optB86b-vdW run on filled skutterudite LaFe4As12 finished: net moment = 0.82 μB/formula unit
r2SCAN+U run on hexagonal Pu3Cl3F5 (space group P-62m) finished: net moment = 16.00 μB/formula unit
r2SCAN+U+rVV10 run on orthorhombic NiSb3O6 (space group Cmmm) finished: net moment = 0.00 μB/formula unit
vdW-DF3-opt2 run on rutile-type manganese difluoride (remark: in its own antiferromagnetic order) finished: net moment = 0.00 μB/formula unit
r2SCAN+U+rVV10 run on monoclinic chromium pentafluoride (space group P2_1) finished: net moment = 0.00 μB/formula unit
r2SCAN meta-GGA run on MnCoGa4 (space group P42/mmc) finished: net moment = 1.66 μB/formula unit
r2SCAN meta-GGA run on triclinic Zr8GeSi7 (space group P-1) finished: net moment = 0.00 μB/formula unit
r2SCAN meta-GGA run on trigonal Co15Ni2Pd (space group P-31m) finished: net moment = 30.55 μB/formula unit
DFT (PBEsol) run on tetragonal TiAgCu (space group I4mm) finished: net moment = 0.34 μB/formula unit
r2SCAN+rVV10 run on RbAlF4 (space group P-62m) finished: net moment = 0.00 μB/formula unit
r2SCANh run on tetragonal Mg16ZrSn8Ge7P32 (space group I-4) finished: net moment = 0.00 μB/formula unit
r2SCAN+D4 run on Nb5S4 (space group I4/m) finished: net moment = 0.00 μB/formula unit
r2SCAN meta-GGA run on monoclinic LiMgRhCl6 (space group P2/m) finished: net moment = 0.00 μB/formula unit
r2SCAN+SOC run on cubic Rh3Co (space group Pm-3m) finished: net moment = 3.81 μB/formula unit
r2SCAN+rVV10 run on Mo3S4 (space group R-3) finished: net moment = 0.00 μB/formula unit
r2SCAN meta-GGA run on CsFeSeF (space group Ima2) finished: net moment = 0.00 μB/formula unit